First-principles data

formula	space group	method	result
CrC	Cmcm, no. 63	r²SCAN	volume of the unit cell 64.80 Å³; number of atoms in the cell 8; volume per atom 8.100 Å³
Ti2SnPtSe8	P2/m, no. 10	r²SCAN+D3(BJ)	cell volume (12 atoms) 275.6 Å³; volume per atom 22.97 Å³